Within revPBE, rock-salt lanthanum monosulfide is found to have a cell volume V of 207.0 Å³ and a number of formula units Z of 4.